Computed values

Crystal  Symmetry  Functional  Remark  B/G  vl [km s⁻¹]  Transverse sound velocity [km s⁻¹]  vm [km s⁻¹]  Debye temperature TD [K]  Lower limit of lattice thermal conductivity [W/(m K)]  expt.
Nb2RuIr  P4/mmm  r²SCAN  metallic, and in good metals electrons carry most of the heat  3.78  5.27  2.33  2.63  312  0.88  -
Mn2Pd4GaSb  R-3m  r²SCAN  metallic, and in good metals electrons carry most of the heat  5.87  4.17  1.55  1.76  210  0.65  -
Sc7Cl12  R3  r²SCAN  -  1.40  4.76  2.88  3.18  333  0.72  -
HfTi2Ru  Immm  r²SCAN  metallic, and in good metals electrons carry most of the heat  1.86  5.30  2.97  3.30  382  0.95  -
Cu2PS5  P1  r2SCAN+rVV10  -  1.74  4.12  2.35  2.61  286  0.66  -
CaO  P63/mmc  r²SCAN  -  1.62  7.88  4.59  5.09  632  1.7  CaO (Fm-3m): Debye temperature = 671 K (300 K, from elastic constants); CaO (rock salt, Fm-3m): longitudinal speed of sound = 8.12 km/s (polycrystal), transverse speed of sound = 4.92 km/s (298 K, Hill average of single-crystal constants, ultrasonic pulse)
La4Ir2Zn  Cm  r²SCAN  metallic, and in good metals electrons carry most of the heat  3.85  2.80  1.23  1.39  135  0.31  -
Hf4IrPt3  Pmm2  r²SCAN  metallic, and in good metals electrons carry most of the heat  3.64  3.96  1.77  2.00  225  0.60  -
YPSe2S2  P-1  r2SCAN+rVV10  -  1.94  3.30  1.82  2.03  207  0.45  -
SnVO(PO4)  P-1  r2SCAN+U  -  1.81  5.53  3.12  3.47  443  1.2  -
LaCdPO  R-3m  r²SCAN  -  1.85  4.92  2.76  3.07  334  0.78  -
Y2ScCuAl3Ge2  Amm2  r²SCAN  metallic, and in good metals electrons carry most of the heat  1.57  5.82  3.42  3.79  424  1.0  -